Crystal & Symmetry & Case & Method & Remark & Result \\
\hline
In2AsP & P-4m2, No. 115 & arsenic on the indium site & r²SCAN+rVV10 with HSE06 band edges & further charges may be stable & zero-phonon line energy E_ZPL for capture of an electron by the defect with charge +2 0.56 eV; lattice relaxation energy for electron capture by the +2 charge state 0.21 eV; average phonon energy for electron capture in charge state +2 28 meV; lower bound on the HR factor for electron capture at charge +2 7.5; classical activation energy for non-radiative electron capture by a centre of charge +2 0.15 eV; luminescence peak if a centre of charge +2 captures an electron radiatively 0.35 eV \\
Ga2Al3P4As & Imm2 & at 2 GPa & TASK & - & calculated band gap 2.36 eV \\
ScNaSe2 & R3m, No. 160 & cell parameters taken from ScAgSe2 & PBEsol & - & minimum optical phonon frequency ω_min at the Γ point (imaginary modes negative) 81.09 1/cm; ε∞ (isotropic average) 6.781; long-wavelength index of refraction (isotropic average) 2.604; birefringence (ne − no) -0.645 \\
Ca5Cu2Ir2O12 & P1, No. 1 & - & r2SCAN & - & effective density of states in the valence band at room temperature 9.7e+19 cm⁻³; energy separation to the next valence band of the same spin 0.39 eV; energy separation between the spin-up and spin-down valence-band maxima 0.05 eV \\
C6H20CoN2O12 & P-1, No. 2 & - & r²SCAN+U+rVV10 & - & calculated lowest direct bandgap 3.84 eV \\
Se-Ge-Si glass (25 at.% Ge and 22 at.% Si, balance Se) & - & - & r²SCAN with HSE06's shift & a learned potential made the glass & real part of the refractive index at 1550 nm 2.818 \\
NaAgTeSe3 & P21/m, No. 11 & - & r²SCAN+rVV10 & - & atomic volume 26.0 Å3/atom \\
Y2AgAl & P4/mmm, No. 123 & - & r2SCAN & - & ε′(633 nm) -0.71; imaginary part of the dielectric constant at a wavelength of 633 nm 17 \\
LaRuGe3 & I4mm & - & r2SCAN & - & intrinsic resistivity at 300 K 27.8 μΩ-cm \\
Ba2NF(10-14) on top of SiGe(110) & - & - & r²SCAN+rVV10 & - & work of separation 1.27 J/m²; shortest nearest-neighbor distance across the interface 1.69 Å; interface dipole potential step ΔV -2.79 eV \\
LaYSbBi & R3m & -1% uniaxial strain along [11-20] & r2SCAN & - & length of lattice vector a 4.553 Å; lattice parameter c 22.35 Å; density ρ 6.978 g/cm3; mean nearest-neighbour distance 3.174 Å; distance from bismuth to the closest atom in its first coordination shell 3.176 Å; largest Bi–ligand distance in the first coordination shell 3.298 Å \\
Mo2O2(PO4)(P2O7) & P21/c, No. 14 & - & r²SCAN+U & - & E_hull 1 meV atom⁻¹; density ρ 2.90 g/cm3 \\